First-principles data

When TlAg(SeO3)2 (space group C2/c, No. 15) is calculated with r2SCAN, the distance between the nearest selenium and oxygen atoms is 1.69 Å, the distance between the nearest thallium and oxygen atoms is 2.22 Å and the distance between the nearest silver and oxygen atoms is 2.38 Å.
When a random alloy of Gd0.375Y0.625NbO4 (space group C2/c) is calculated with r2SCAN, the symmetric Margules parameter W is 0.017 eV per shared site, the ρ_calc is 6.03 g/cm^3 and the relative volume of mixing ΔV_mix/V_Vegard is 0.0 %.
When ZrRh3 on Si(111) is calculated with r2SCAN with HSE06 band edges (remark: this method failed its lab check), the electron injection barrier is 0.62 eV and the hole injection barrier is 0.50 eV.
When holes in Hf3ZrO8 (space group I-42m) is calculated with HSE06 with spin–orbit coupling, the Seebeck coefficient α for a doping density of 1e+18/cm³ at 600 K is 856 μV K⁻¹, the Seebeck coefficient α for a doping density of 1e+19/cm³ at 600 K is 658 μV K⁻¹, the Seebeck coefficient α for a doping density of 1e+20/cm³ at 600 K is 460 μV K⁻¹ and the Seebeck coefficient α for a doping density of 1e+21/cm³ at 600 K is 266 μV K⁻¹.